{"formula": "HgS4SiTl2", "sg": "I-42m, no. 121", "xc": "r²SCAN", "conventional cell volume [Å³]": 399.7, "number of formula units Z": 2, "volume per atom [Å³]": 24.98}
{"formula": "Be3HgS2Se2", "sg": "Pmm2, no. 25", "xc": "r²SCAN", "unit-cell volume [Å³]": 146.8, "number of formula units Z": 1}
{"formula": "silver(III) fluoride", "sg": "Im-3, no. 204", "xc": "r²SCAN", "unit-cell volume (Z = 8) [Å³]": 506.2}
{"formula": "C12H28B10Si2", "sg": "C2/m, no. 12", "xc": "r²SCAN+rVV10", "volume of the conventional unit cell [Å³]": 1029, "number of atoms in the cell": 104}